DFT results

compound, symmetry, functional, remark, result
WRu2, Fd-3m, PET-MAD-S 1.6 (machine-learned potential), -, conventional cell volume (Z = 8) 352.4 Å³; volume per atom 14.69 Å³
Sn4S5Se3, "P3m1, #156", PET-MAD-S 1.6+D3(BJ) (machine-learned potential), -, unit-cell volume 289.1 Å³; number of formula units Z 1; volume per atom 24.09 Å³
Ca3Cu3SbPAs, "P-6, #174", MACE-MPA-0 (machine-learned potential), -, cell volume 179.5 Å³; number of atoms in the cell 9
Na2CuAuTe2, "P-6m2, #187", r2SCAN+rVV10, -, unit cell volume 148.1 Å³; number of formula units Z 1; volume per atom 24.69 Å³
SrHgPBr, "Pmm2, #25", DFT (PBE), -, conventional cell volume 127.7 Å³; number of formula units Z 1
YBiAl2O6, "I-42m, #121", DFT (PBEsol), -, unit cell volume (Z = 2) 208.6 Å³; volume per atom 10.43 Å³
ThCr2Si2-type BaZn2P2, -, PW91, -, unit-cell volume (Z = 2) 212.2 Å³; volume per atom 21.22 Å³
Ir, R-3m, DFT (PBEsol), -, "volume of the unit cell (hexagonal axes, 9 atoms) 126.8 Å³"
Cd2SnSe4, "P2221, #17", r2SCAN+rVV10, -, unit cell volume 408.2 Å³; number of atoms in the cell 14; volume per atom 29.16 Å³
SnSi7, "I-42m, #121", DFT (LDA), -, volume of the unit cell 339.8 Å³; number of formula units Z 2
Cs6OCl4, "R-3c, #167", MACE-MPA-0 (machine-learned potential), -, "volume of the unit cell (hexagonal axes, 66 atoms) 2692 Å³; volume per atom 40.79 Å³"
Sn2PbTe3, C2/m, DFT (r2SCAN), -, conventional cell volume (12 atoms) 398.1 Å³
TiAgAl2, "P3m1, #156", DFT (r2SCAN), -, unit cell volume (4 atoms) 65.71 Å³; volume per atom 16.43 Å³
Pb2Sn2Se2STe, "Pmmm, #47", r2SCANh, -, unit cell volume 231.1 Å³; number of formula units Z 1
BaPtHgGa2, "I-4m2, #119", vdW-DF2, doubtful: it relaxed to a cell whose proportions differ from the given one's by over 8%, unit-cell volume (10 atoms) 273.4 Å³; volume per atom 27.34 Å³
TiRh7, "Fm-3m, #225", r2SCAN+rVV10, -, unit cell volume (Z = 4) 440.4 Å³; volume per atom 13.76 Å³